Computed values

TiIrZn (#164) / DFT-r2SCAN / total spin moment per formula unit 0.00 μB
Tb3Ni4Cd2 (R3m) / DFT-r2SCAN (remark: 4f moments left out) / total spin moment per formula unit 0.00 μB
La3RhO7 (#63) / DFT-HSE06 / total spin moment per formula unit 2.00 μB
CoGe3 (#65) / DFT-r2SCAN / total spin moment per formula unit 0.00 μB
Cu2Be (#140) / DFT-r2SCAN / total spin moment per formula unit 0.00 μB
ZnBe4Se5 (#160) / DFT-r2SCAN / total spin moment per formula unit 0.00 μB
Eu2O2Br (#164) / DFT-r2SCAN (remark: the magnetic order is undecided) / total spin moment per formula unit 13.0 μB
K2Cu2GeS4 (I222) / DFT-HSE06 / total spin moment per formula unit 0.00 μB
rock-salt RbCl (Fm-3m) / DFT-HSE06 / total spin moment per formula unit 0.00 μB
CsSbTe2Se2 (#2) / r2SCAN+rVV10 / total spin moment per formula unit 0.00 μB
SrAs3 (#12) / DFT-r2SCAN / total spin moment per formula unit 0.00 μB
Fe2BiSbO8 (#71) / DFT (LDA) / total spin moment per formula unit 0.00 μB
Ni6InSn (P4/mmm) / BLYP (remark: another spin order may be lower) / total spin moment per formula unit 0.80 μB
Chevrel-phase TmMo6S8 / DFT-r2SCAN (remark: 4f moments left out) / total spin moment per formula unit 0.00 μB
CdAs2O6 (#162) / DFT-HSE06 / total spin moment per formula unit 0.00 μB
TaNbRuCo3 (#160) / TPSS (remark: another spin order may be lower) / total spin moment per formula unit 2.83 μB
Ag2RuBr6 (#225) / LAK (remark: not the ground state) / total spin moment per formula unit 2.00 μB
CuMg2AlTe4 (#121) / r2SCAN+rVV10 / total spin moment per formula unit 0.00 μB
KAl2(BO3)2F (#155) / DFT-HSE06 / total spin moment per formula unit 0.00 μB
Hf2Co2SnBi (P-4m2) / DFT-r2SCAN / total spin moment per formula unit 0.00 μB
Ni15GaSi4 (#123) / DFT-r2SCAN / total spin moment per formula unit 1.76 μB
TmMgGa (#189) / DFT-r2SCAN (remark: 4f moments left out) / total spin moment per formula unit 0.00 μB
Hf2ZrGeO8 (#121) / DFT-r2SCAN / total spin moment per formula unit 0.00 μB
In14O15 (Cm) / r2SCANh / total spin moment per formula unit 0.00 μB